r2SCAN+U run on LiNi(SO4)F (P-1) finished: average vibrational frequency of the lithium atoms = 355 cm⁻¹, average vibrational frequency of the nickel atoms = 222 cm⁻¹, average vibrational frequency of the sulfur atoms = 691 cm⁻¹, average vibrational frequency of the oxygen atoms = 521 cm⁻¹, average vibrational frequency of the fluorine atoms = 324 cm⁻¹
r2SCAN run on Sr2GaNbO6 (C2/m, monoclinic) finished: average vibrational frequency of the strontium atoms = 128 cm⁻¹, average vibrational frequency of the gallium atoms = 237 cm⁻¹, average vibrational frequency of the niobium atoms = 269 cm⁻¹, average vibrational frequency of the oxygen atoms = 407 cm⁻¹
r2SCAN run on CaCu3Ga2Sb2O12 (Pn-3, cubic) finished: average vibrational frequency of the calcium atoms = 187 cm⁻¹, average vibrational frequency of the copper atoms = 217 cm⁻¹, average vibrational frequency of the gallium atoms = 228 cm⁻¹, average vibrational frequency of the antimony atoms = 245 cm⁻¹, average vibrational frequency of the oxygen atoms = 460 cm⁻¹
r2SCAN run on zircon-type YAsO4 (I4_1/amd, tetragonal) finished: average vibrational frequency of the yttrium atoms = 193 cm⁻¹, average vibrational frequency of the arsenic atoms = 340 cm⁻¹, average vibrational frequency of the oxygen atoms = 460 cm⁻¹
r2SCAN+U+rVV10 run on vacancy-ordered double perovskite Cs2WCl6 (Fm-3m) finished: average vibrational frequency of the cesium atoms = 58 cm⁻¹, average vibrational frequency of the tungsten atoms = 131 cm⁻¹, average vibrational frequency of the chlorine atoms = 171 cm⁻¹
r2SCAN run on Mg2ScNbO6 (R3, rhombohedral) finished: average vibrational frequency of the magnesium atoms = 321 cm⁻¹, average vibrational frequency of the scandium atoms = 288 cm⁻¹, average vibrational frequency of the niobium atoms = 253 cm⁻¹, average vibrational frequency of the oxygen atoms = 442 cm⁻¹
r2SCAN+rVV10 run on Hf(HPO4)2·H2O (P21/c) finished: average vibrational frequency of the hafnium atoms = 156 cm⁻¹, average vibrational frequency of the hydrogen atoms = 1646 cm⁻¹, average vibrational frequency of the phosphorus atoms = 654 cm⁻¹, average vibrational frequency of the oxygen atoms = 498 cm⁻¹
r2SCAN run on HoTiSi (P4/nmm, tetragonal) finished: average vibrational frequency of the holmium atoms = 102 cm⁻¹, average vibrational frequency of the titanium atoms = 211 cm⁻¹, average vibrational frequency of the silicon atoms = 269 cm⁻¹
r2SCAN+rVV10 run on Nd2Te3 (Pnma, orthorhombic) finished: average vibrational frequency of the neodymium atoms = 101 cm⁻¹, average vibrational frequency of the tellurium atoms = 102 cm⁻¹
r2SCAN+rVV10 run on BaAgAuGeS4 (C2, monoclinic) finished: average vibrational frequency of the silver atoms = 78 cm⁻¹, average vibrational frequency of the barium atoms = 76 cm⁻¹, average vibrational frequency of the gold atoms = 73 cm⁻¹, average vibrational frequency of the germanium atoms = 208 cm⁻¹, average vibrational frequency of the sulfur atoms = 243 cm⁻¹
r2SCAN run on V3GaC (Cmcm, orthorhombic) finished: average vibrational frequency of the vanadium atoms = 251 cm⁻¹, average vibrational frequency of the gallium atoms = 198 cm⁻¹, average vibrational frequency of the carbon atoms = 633 cm⁻¹
r2SCAN run on Cu2BeSnSe4 (I-4, tetragonal) finished: average vibrational frequency of the copper atoms = 117 cm⁻¹, average vibrational frequency of the beryllium atoms = 435 cm⁻¹, average vibrational frequency of the tin atoms = 140 cm⁻¹, average vibrational frequency of the selenium atoms = 158 cm⁻¹
r2SCAN run on CaFe2O4-type BaGd2O4 finished: average vibrational frequency of the barium atoms = 109 cm⁻¹, average vibrational frequency of the gadolinium atoms = 137 cm⁻¹, average vibrational frequency of the oxygen atoms = 342 cm⁻¹
r2SCAN+rVV10 run on Mn3AlTe6 (Pm, monoclinic) finished: average vibrational frequency of the manganese atoms = 154 cm⁻¹, average vibrational frequency of the aluminum atoms = 278 cm⁻¹, average vibrational frequency of the tellurium atoms = 91 cm⁻¹
r2SCAN run on Pd16S7 (I-43m, cubic) finished: average vibrational frequency of the palladium atoms = 127 cm⁻¹, average vibrational frequency of the sulfur atoms = 290 cm⁻¹
r2SCAN run on MnRhTiS4 (Cm) finished: average vibrational frequency of the manganese atoms = 140 cm⁻¹, average vibrational frequency of the rhodium atoms = 151 cm⁻¹, average vibrational frequency of the titanium atoms = 218 cm⁻¹, average vibrational frequency of the sulfur atoms = 253 cm⁻¹